{"compound": "I41/amd Mo2N (001) on a P42/mnm MgTa2O6 (100) substrate", "method": "r2SCAN+rVV10", "shortest interatomic distance across the interface [Å]": 2.01, "interface dipole Δ [eV]": -1.43}
{"compound": "pentavanadium trisilicide (V5Si3)", "space_group": "I4/mcm", "system": "(211) facet", "method": "DFT-r2SCAN", "surface energy [J/m^2]": 2.70}
{"compound": "Hg5MgS2Te4", "space_group": "P3m1", "method": "DFT-r2SCAN", "softest optical mode frequency at q = 0 (negative if unstable) [cm^-1]": 12.95}
{"compound": "Ir2Cu2Ag", "space_group": "C2/m", "method": "DFT-r2SCAN", "softest optical mode frequency at q = 0 (negative if unstable) [cm^-1]": 50.89}
{"compound": "C8H4BrN2OTl", "space_group": "P21/c", "method": "r2SCAN+rVV10", "Br 4p PDOS per atom integrated over occupied states": 5.0, "centre of gravity of the occupied Br 4p states with respect to the top of the valence band [eV]": -2.74}
{"compound": "BiHgLiF6", "space_group": "P3", "system": "uniaxially strained by +1% along [0001]", "method": "DFT-HSE06", "calculated energy band gap [eV]": 4.72}
{"compound": "Cu5LiB12O24", "space_group": "I-4", "method": "DFT-r2SCAN", "bulk modulus [GPa]": 177}
{"compound": "InTi4Se8", "space_group": "R-3m", "method": "r2SCAN+rVV10", "average Bader volume of In [Å³]": 21.7, "average Bader volume of Ti [Å³]": 9.8, "average Bader volume of Se [Å³]": 31.0}
{"compound": "chalcopyrite-type ZGP", "method": "DFT-r2SCAN", "Fröhlich α (electrons)": 0.138, "polaron binding energy for electrons [meV]": 6.3, "effective mass of the electron polaron [m_e]": 0.38, "valence-band Fröhlich constant": 0.132, "hole polaron binding energy [meV]": 6.1, "average energy of the polar longitudinal-optic modes [meV]": 46}
{"compound": "Cr0.278Nb0.722Si2", "space_group": "P6222", "system": "randomly substituted solid solution", "method": "DFT-r2SCAN", "average magnitude of the local Cr spin moment (atomic spheres) [μ_B]": 0.96}
{"compound": "Heusler SnMnNi2", "method": "r2SCAN+DMFT at 600 K with a fixed double counting, paramagnetic", "DMFT-calculated electronic gap of the paramagnet [eV]": 0.0, "largest instantaneous local magnetic moment along one axis from DMFT [μ_B]": 3.71, "largest long-lived local moment along one axis in paramagnetic DMFT [μ_B]": 3.57}
{"compound": "La2(SeO3)3", "space_group": "Pnma", "method": "DFT-r2SCAN", "shortest Se–O distance [Å]": 1.69, "shortest La–O distance [Å]": 2.48}
{"compound": "AgNa3F7", "space_group": "Cm", "method": "DFT-r2SCAN", "b-axis hole effective mass [m_e]": 37}
{"compound": "zinc indium selenide (ZnIn2Se4)", "space_group": "P-42m", "method": "r2SCAN and r2SCAN+rVV10", "remark": "signs depend on the cell's orientation", "Pockels tensor component r41 [pm/V]": -4.47, "Pockels tensor component r63 [pm/V]": -3.19}
{"compound": "P63/mmc Co (0001) on a F-43m AlSb (110) substrate", "method": "r2SCAN+rVV10", "remark": "this method failed a lab check: work of separation", "interfacial work of separation [J/m^2]": 2.04}
{"compound": "C26H30Cu2N4O10", "space_group": "P-1", "method": "r2SCAN+rVV10", "largest sphere-integrated spin magnetisation [μ_B]": 0.67}
{"compound": "GaMg2La3", "space_group": "P-3m1", "method": "DFT-r2SCAN", "CIELAB lightness L*": 82, "color coordinate a*": -4, "colour coordinate b*": 2, "colour coordinate C* (CIELAB)": 5}
{"compound": "IrRbFr2F6", "space_group": "Fm-3m", "method": "DFT-r2SCAN", "shortest Ir–F distance [Å]": 2.02, "shortest Rb–F distance [Å]": 2.66, "shortest Fr–F distance [Å]": 3.33}
{"compound": "InZnRhTi", "space_group": "F-43m", "method": "DFT-r2SCAN", "Ti 3d PDOS per atom integrated over occupied states": 3.0, "EF-referenced center of mass of the occupied Ti 3d partial DOS [eV]": -1.65, "Rh 4d PDOS per atom integrated over occupied states": 8.4, "EF-referenced center of mass of the occupied Rh 4d partial DOS [eV]": -2.61, "Zn 3d PDOS per atom integrated over occupied states": 9.9, "EF-referenced center of mass of the occupied Zn 3d partial DOS [eV]": -7.79}
{"compound": "HgSnCl6", "space_group": "R-3", "method": "r2SCAN+D3(BJ)", "heat of formation [eV/atom]": -1.00}
{"compound": "NaC4N3", "space_group": "P-1", "method": "DFT-r2SCAN", "single-crystal elastic constant C11 [GPa]": 24.6, "single-crystal elastic constant C12 [GPa]": 14.7, "single-crystal elastic constant C13 [GPa]": 8.7, "single-crystal elastic constant C22 [GPa]": 40.8, "single-crystal elastic constant C23 [GPa]": 23.2, "single-crystal elastic constant C33 [GPa]": 56.5}
{"compound": "C16H20CuN14", "space_group": "P-1", "method": "r2SCAN+rVV10 shifted to the HSE06 gap", "direct-transition absorption onset at α = 1 × 10⁴ cm⁻¹ [eV]": 4.02, "calculated absorption onset relative to the band gap [eV]": 0.27, "direct-transition absorption onset at α = 10 × 10⁴ cm⁻¹ [eV]": 4.49, "coefficient of direct absorption for 589 nm light [per μm]": 0.00, "photovoltaic efficiency limit of a 0.5 μm film from direct optical transitions [%]": 0.1}
{"compound": "Y6Sb3As2Se", "space_group": "C2/m", "method": "r2SCAN+rVV10", "Y 4d PDOS per atom integrated over occupied states": 2.0, "Sb 5s PDOS per atom integrated over occupied states": 1.5, "EF-referenced center of mass of the occupied Sb 5s partial DOS [eV]": -9.54, "Sb 5p PDOS per atom integrated over occupied states": 3.9, "EF-referenced center of mass of the occupied Sb 5p partial DOS [eV]": -2.61, "As 4s PDOS per atom integrated over occupied states": 1.5}
{"compound": "PuPdSr2O6", "space_group": "R-3", "method": "DFT-HSE06", "calculated direct band gap [eV]": 2.04}
{"compound": "Ti3SiC3", "space_group": "P63mc", "method": "DFT-r2SCAN", "average volume per atom [Å³/atom]": 11.1}
{"compound": "Al6NbTa", "space_group": "P4/mmm", "method": "DFT-r2SCAN", "free-carrier plasma frequency [eV]": 1.71, "rms band velocity at the Fermi level [×10⁵ m/s]": 3.28, "bulk resistivity × electron mean free path [×10⁻¹⁶ Ω m²]": 69.1, "smallest intraband plasma frequency [eV]": 1.64, "largest principal plasma frequency [eV]": 1.83, "resistivity × MFP along the best axis [×10⁻¹⁶ Ω m²]": 57.1}
{"compound": "Y2Sc6O", "space_group": "Fm-3m", "system": "Hf substituting for Y, 1 in 8", "method": "MS-PBEl", "density of states within about 0.4 eV of the Fermi energy [states/eV per atom]": 1.434}
{"compound": "lithium thioantimonite (Li3SbS3)", "space_group": "Pna21", "method": "DFT-r2SCAN", "max. thickness-shear k² [%]": 1.5, "max. e31,f (clamped film) [C m⁻²]": 0.25, "maximum thin-film energy harvesting figure of merit [GPa]": 0.42}
{"compound": "HgLiRbTe2", "space_group": "I-4m2", "method": "DFT-HSE06", "calculated energy band gap [eV]": 1.41}
{"compound": "CdMg3S4", "space_group": "Pmn21", "method": "TASK", "calculated energy band gap [eV]": 4.79}
{"compound": "Ir12RuCo3", "space_group": "P4/mmm", "method": "DFT-r2SCAN", "mean Bader effective charge QB of Co [e]": 0.62, "mean Bader effective charge QB of Ru [e]": 0.42, "mean Bader effective charge QB of Ir [e]": -0.19}
{"compound": "Ge(SeO3)2", "space_group": "P21/c", "system": "(010) surface, ending in O over O, Se, O and Ge, from the bulk band edges", "method": "DFT-HSE06", "CBM depth below vacuum [eV]": 4.56}